Computed values

1. Ba1 Ga1 Pd2 [R-3m]: DFT (PBEsol) (remark: without LO-TO splitting) top zone-centre optical mode 202 cm^-1
2. Au3 In1 O6 Tl2 [C2/m]: r2SCAN+D3(BJ)-ATM D(E) averaged from about 0.4 eV below to about 0.4 eV above EF 0.232 states/eV per atom
3. O2 S1 Y2 [Immm]: r2SCAN meta-GGA electron density-of-states effective mass 0.88 mₑ, effective density of states in the conduction band at room temperature 2.1e+19 cm⁻³, CB1–CB2 separation 0.70 eV, mh* 1.8 mₑ, valence band DOS mass 4.5 mₑ, effective valence band density of states (300 K) 2.4e+20 cm⁻³
4. Co1 Li1 O4 Pd1 [Imma]: r2SCAN+U shear modulus G 72.1 GPa, Young's modulus of elasticity 186 GPa, Poisson's ratio 0.29, density 5.62 g/cm³, bulk modulus 145 GPa, AU 0.28
5. Al3 Ni2 Ta1 [Cmmm], lattice parameters set to Ti2TaAl3 values: PET-OMat-S (machine-learned potential) frequency of the lowest Γ-point optical mode (negative values denote imaginary frequencies) 20.38 cm^-1
6. Sr2ZnAl [R3m]: r2SCAN+rVV10 absorption cross section per particle volume (C_abs/V) for a small sphere immersed in water, 400 to 700 nm 49 μm²/μm³, absorption cross section per particle volume (C_abs/V) for a small sphere immersed in water, 700 to 1350 nm 8.3 μm²/μm³
7. Bi2 Cs1 K1 Sn2 [P3m1]: r2SCAN+rVV10 hull distance 7 meV per atom, cohesive energy 2.65 eV atom⁻¹, density 5.70 g/cm³, formation energy per atom including spin-orbit coupling -0.353 eV atom⁻¹
8. Ba1 Mn2 O5 Y1 [P4/mmm], neutral oxygen vacancy, O-rich chemical potentials, position 4i, (x, y, z) = (0, 0.5, 0.32): r2SCAN+U E_f (unrelaxed) 5.19 eV, ΔM_tot 0.5 Bohr magnetons
9. K1 O3 V1 [Pbcm], interstitial hydrogen: r2SCAN, against HSE06's band edges ΔE_form(H_i, q = +1, EF = E_VBM) for a H2 gas reservoir -2.23 eV
10. Li4 O8 Sn3 [R-3m]: r2SCAN+SOC r²SCAN energy gap with spin-orbit interaction 3.38 eV
11. Au3 Sb4 Y3 [I-43d]: r2SCAN meta-GGA elastic tensor component C11 142 GPa, elastic tensor component C12 58.8 GPa, elastic tensor component C44 43.4 GPa
12. Pt1 Sc3 Si2 Zn3 [P-62m]: r2SCAN meta-GGA bare intraband plasma frequency ħω_p 2.96 eV, minimum Drude plasma frequency over polarization directions 2.79 eV, lowest bulk plasmon energy 15.19 eV, solar absorptance of an opaque sample 48 %, visible transmittance T_vis at a film thickness of 10 nm 24 %, hyperbolic bandwidth 0.00 eV